[PBEsol] Si4CGe3 [Amm2]: unit cell volume = 292.4 Å³, number of formula units Z = 2, volume per atom = 18.28 Å³
[optB86b-vdW] Ir4SnTe7 [R3]: volume of the unit cell (hexagonal axes) = 819.4 Å³, number of atoms in the cell = 36, volume per atom = 22.76 Å³